DFT results

compound & symmetry & case & method & surface ionization potential [eV] \\
\hline
γ-In2Se3 & P61 & (11-20) surface, ending in Se over Se and In6Se6, from the bulk band edges & r²SCAN+rVV10 & 6.15 \\